DFT results

Compound	Symmetry	Functional	Bulk modulus [GPa]
orthorhombic ordered Ge<sub>0.875</sub>Si<sub>0.125</sub>O<sub>2</sub>	Cmmm	r²SCAN+rVV10	266
monoclinic ordered Sc<sub>0.5</sub>Ga<sub>0.25</sub>Al<sub>0.25</sub>N	P2/m	PET-OMat-S (machine-learned potential)	202
monoclinic Sr<sub>2</sub>IrIn<sub>2</sub>	C2/m	r2SCAN	44
tetragonal Fe<sub>5</sub>GaAl<sub>2</sub>	I4/mmm	r2SCAN	146